First-principles data

CsCdSb (space group P63/mmc, No. 194) by MACE-MPA-0+D3(BJ) (machine-learned potential) => lowest optical-branch frequency at the BZ center (negative for an imaginary mode) 28.68 cm-1
orthorhombic Cu2SnTe3 (010)/cubic cobalt chromite (110) interface by r2SCAN+rVV10 (remark: this method failed a lab check: work of separation) => work per unit area to separate the interface into two free surfaces 1.06 J/m²
Sr2ZnSbP (space group Cmc21, No. 36) by r2SCAN+rVV10 => √⟨u²⟩ per Cartesian component for Sr at 0 K 0.045 Å, √⟨u²⟩ per Cartesian component for Zn at 0 K 0.049 Å, √⟨u²⟩ per Cartesian component for Sb at 0 K 0.040 Å, √⟨u²⟩ per Cartesian component for P at 0 K 0.053 Å
Hf0.5Ti0.5S3 (space group P21/m, No. 11), randomly substituted solid solution by r2SCAN+rVV10 => average Hf–S nearest-neighbor distance 2.61 Å, average Ti–S nearest-neighbor distance 2.53 Å
SnGe11Si2 (space group Cm) by r2SCANh => calculated largest spacing between adjacent energy levels near the Fermi level 0.441 eV, calculated ε(lowest unoccupied) − ε(highest occupied) 0.441 eV
YInCl4 (space group C2/c, No. 15) by r2SCAN+rVV10 => n-type DOS effective mass 2.8 m₀, conduction-band effective DOS at 300 K 1.2e+20 cm^-3, energy separation to the next conduction band 0.00 eV, mh 2.5 m₀, hole density-of-states effective mass 3.0 m₀, effective density of states for holes at T = 300 K 1.3e+20 cm^-3
Fr2TcBr6 (space group Fm-3m, No. 225) by r2SCAN+rVV10 => energy offset ΔE to the next same-spin valence band 0.00 eV
KAgSe (space group Cmcm, No. 63) by HSE06 => lowest optical-branch frequency at the BZ center (negative for an imaginary mode) 42.71 cm-1
MnSeO4 (space group Pnma) by r2SCAN+U => B0 62 GPa
Y3GeN (space group Cmcm) by r²SCAN => C11 141 GPa, C12 65.0 GPa, C13 71.6 GPa, C22 145 GPa, C23 56.2 GPa, C33 180 GPa
trirutile magnesium antimonate by the study of doping limits (r2SCAN+rVV10, against HSE06's band edges) => depth of the n-type pinning level below the bottom of the conduction band -1.07 eV, p-type doping limit above the VBM 1.12 eV
Sc2ZnAl3 (space group R-3m, No. 166), (0001)-plane biaxial strain: +1.5%, cell clamped out of plane by HSE06 => lowest optical-branch frequency at the BZ center (negative for an imaginary mode) 113.0 cm-1